Lu4Mg3O9 (R32, #155) | r2SCAN meta-GGA | strain ε of the best symmetry-retaining coincidence lattice with Si(111) 18.6 % | smallest commensurate supercell area on Si(111) with at most 2% strain 231 Å² | misfit strain ε on Si(111) (optimal simple match with symmetry preserved) 22.2 % | ε_misfit on Si(111) (best simple lattice match) 22.2 %